DFT results

Compound	Symmetry	Method	Remark	Result
SRO	Imma	GGA-PBEsol	-	magnetic moment 1.76 μB/formula unit
Zr$_{2}$FeH$_{5}$	I4cm	r²SCAN	-	magnetic moment per formula unit 0.00 μB
ScCF	C2/m	r2SCAN+rVV10	-	total magnetic moment per formula unit 0.00 μB
BaCaPrBiO$_{6}$	P$\bar{1}$	r²SCAN	4f moments left out	net magnetic moment 0.00 μB/formula unit